Calculated properties

monoclinic Tl4As2O7 (space group C2/c, no. 15) | Meep, on r²SCAN+rVV10 with the gap of HSE06 | efficiency of a flat lens's zone at 633 nm 40.5 %
cubic calcium titanium oxide (space group Pm-3m, no. 221) | Meep, on r²SCAN with the gap of HSE06 | efficiency of a flat lens's zone at 633 nm 43 %